When Rh₃Lu₂Ge (P6₃/mmc) is calculated with PBEsol, harmonic, at constant volume, the harmonic heat capacity at 298 K by PBEsol is 143.4 J/(mol K).

We ran PBEsol, harmonic, at constant volume on lanthanum lutetium oxide (LaLuO3) (R3c) and found that its harmonic heat capacity at 298 K by PBEsol is 105.0 J/(mol K).

We ran PBEsol, harmonic, at constant volume on CsCdBr3 (Imma) and found that its harmonic heat capacity at 298 K by PBEsol is 123.0 J/(mol K).

We ran PBEsol, harmonic, at constant volume on chromium diphosphide (CrP2) (Cmc2₁) and found that its harmonic heat capacity at 298 K by PBEsol is 60.3 J/(mol K).